Zr₃Ti₄As₄ in No. 71 by DFT-r2SCAN → shortest Ti–As bond length 2.53 angstrom, shortest Zr–As bond length 2.76 angstrom
NaFeP₂O₆F₂ in No. 14 by r²SCAN+U → shortest P–O bond length 1.50 angstrom, shortest P–F bond length 1.57 angstrom, shortest Fe–O bond length 1.96 angstrom, shortest Na–F bond length 2.25 angstrom
Ba2LaAl2Sb4 in C2/m by r²SCAN+rVV10 → shortest Al–Sb bond length 2.68 angstrom, shortest La–Sb bond length 3.24 angstrom, shortest Ba–Sb bond length 3.55 angstrom
Zr₅P₂S₄ in No. 166 by r²SCAN+rVV10 → shortest Zr–P bond length 2.55 angstrom, shortest Zr–S bond length 2.56 angstrom
Fe5Pt in Cmmm by DFT-r2SCAN → d_NN(Fe–Fe) 2.48 angstrom, shortest Fe–Pt bond length 2.55 angstrom
Zr₆AgZn₅ in No. 71 by DFT-r2SCAN → shortest Zr–Zn bond length 2.87 angstrom, shortest Zr–Ag bond length 2.92 angstrom
MgTiPd₂Bi₂ in No. 122 by DFT-r2SCAN → shortest Ti–Pd bond length 2.69 angstrom, shortest Pd–Bi bond length 2.73 angstrom, shortest Mg–Pd bond length 2.84 angstrom
Cs₂Mg₃NpF₁₂ in No. 166 by r²SCAN+U → shortest Mg–F bond length 1.94 angstrom, shortest Np–F bond length 2.19 angstrom, shortest Cs–F bond length 3.24 angstrom
Ca3CeTh2As6 in C2/m by r²SCAN+rVV10 → shortest Ce–As bond length 2.93 angstrom, shortest Th–As bond length 2.97 angstrom, shortest Ca–As bond length 3.03 angstrom
Ba₃Rh in No. 63 by r²SCAN+rVV10 → shortest Ba–Rh bond length 3.01 angstrom
Sc₂PdGe in No. 225 by DFT-r2SCAN → shortest Sc–Ge bond length 2.87 angstrom, shortest Sc–Pd bond length 2.87 angstrom
Rh2Zn2B in P4/mbm by DFT-r2SCAN → shortest Rh–B bond length 2.11 angstrom, d_NN(Zn–Zn) 2.46 angstrom
ZrSnO₄ in No. 88 by DFT-r2SCAN → shortest Sn–O bond length 1.98 angstrom, shortest Zr–O bond length 2.13 angstrom
Ba₁₆Rh₃Au₅ in No. 8 by DFT-r2SCAN → shortest Ba–Rh bond length 3.03 angstrom, shortest Ba–Au bond length 3.22 angstrom
Zr4C2SbAs in P-6m2 by DFT-r2SCAN → shortest Zr–C bond length 2.34 angstrom, shortest Zr–As bond length 2.75 angstrom, shortest Zr–Sb bond length 3.02 angstrom
Sr₃NiSn₃ in No. 12 by DFT-r2SCAN → shortest Ni–Sn bond length 2.66 angstrom, d_NN(Sn–Sn) 2.95 angstrom, shortest Sr–Sn bond length 3.29 angstrom
Cs₂AmCl₄ in No. 139 by r²SCAN+rVV10 → shortest Am–Cl bond length 2.77 angstrom, shortest Cs–Cl bond length 3.36 angstrom
Ca₂Zn₄Ga₃Si in No. 115 by DFT-r2SCAN → shortest Zn–Ga bond length 2.45 angstrom, shortest Zn–Si bond length 2.55 angstrom, shortest Ca–Ga bond length 3.16 angstrom
Hf₂Pd₉Zn in No. 123 by DFT-r2SCAN → shortest Hf–Pd bond length 2.75 angstrom, d_NN(Pd–Pd) 2.76 angstrom, shortest Pd–Zn bond length 2.76 angstrom
Li₅Pd₆Ge in No. 65 by DFT-r2SCAN → shortest Li–Pd bond length 2.54 angstrom, shortest Pd–Ge bond length 2.55 angstrom
Rb2KPbF8 in P2/m by DFT-r2SCAN → d_NN(F–F) 1.97 angstrom, shortest Pb–F bond length 2.07 angstrom, shortest K–F bond length 2.63 angstrom, shortest Rb–F bond length 2.71 angstrom
ordered YIn₀.₇₅Al₀.₂₅ in No. 123 by DFT-r2SCAN → shortest Y–Al bond length 3.15 angstrom, shortest Y–In bond length 3.24 angstrom
Sr₂AlSbS₅ in No. 36 by DFT-r2SCAN → shortest Al–S bond length 2.21 angstrom, shortest Sb–S bond length 2.46 angstrom, shortest Sr–S bond length 3.02 angstrom
Pd₂PtCu in No. 65 by DFT-r2SCAN → d_NN(Pd–Pd) 2.70 angstrom, shortest Pt–Cu bond length 2.70 angstrom
BaYAgTe₂Se in No. 12 by r²SCAN+rVV10 → shortest Ag–Se bond length 2.68 angstrom, shortest Ag–Te bond length 2.75 angstrom, shortest Y–Se bond length 2.95 angstrom, shortest Y–Te bond length 3.09 angstrom, shortest Ba–Se bond length 3.39 angstrom
Ba₂Pd₁₂As₇ in No. 147 by DFT-r2SCAN → shortest Pd–As bond length 2.47 angstrom, shortest Ba–As bond length 3.31 angstrom
Y₂PtZn₃ in No. 25 by DFT-r2SCAN → d_NN(Zn–Zn) 2.49 angstrom, shortest Pt–Zn bond length 2.58 angstrom, shortest Y–Pt bond length 3.01 angstrom
Y3MgRhIr2In2 in Amm2 by DFT-r2SCAN → shortest Mg–Rh bond length 2.71 angstrom, shortest Rh–In bond length 2.72 angstrom, shortest Mg–Ir bond length 2.80 angstrom, shortest Y–Rh bond length 2.96 angstrom, shortest Y–Ir bond length 2.98 angstrom
CsMgCoH₆ in No. 149 by DFT-r2SCAN → shortest Co–H bond length 1.53 angstrom, shortest Mg–H bond length 1.98 angstrom, shortest Cs–H bond length 2.85 angstrom
Cu₂HgMnS₄ in No. 121 by DFT-r2SCAN → shortest Cu–S bond length 2.27 angstrom, shortest Mn–S bond length 2.29 angstrom, shortest Hg–S bond length 2.56 angstrom
NASICON-type SrTi₄(PO₄)₆ by DFT-r2SCAN → shortest P–O bond length 1.53 angstrom, shortest Ti–O bond length 1.87 angstrom, shortest Sr–O bond length 2.56 angstrom
Zr₄FeCoP₂ in No. 6 by DFT-r2SCAN → shortest Co–P bond length 2.31 angstrom, shortest Fe–P bond length 2.35 angstrom, shortest Zr–Co bond length 2.64 angstrom, shortest Zr–Fe bond length 2.67 angstrom